Computed values

With HSE06 + spin-orbit coupling, we obtain for HgGa2Se2 (space group R-3m, No. 166) a 900 K intrinsic carrier concentration of 1.7e+15 cm⁻³.
Calculations on Ca3AlAs3 (space group Pnma, No. 62) with r2SCAN + spin-orbit coupling (remark: The undoped crystal's own electrons and holes change the coefficient by 10 μV/K or more up to 10¹⁸ per cm³ at 900 K, and the second set's often at heavier doping and lower temperature too. Those values hang on the gap, and on giving electrons and holes the same relaxation time. r2SCAN usually makes a gap too narrow. HSE06 gives these bands a gap of 1.26 eV) yield a 600 K intrinsic carrier concentration of 2.1e+15 cm⁻³ and a 900 K intrinsic carrier concentration of 1.2e+17 cm⁻³.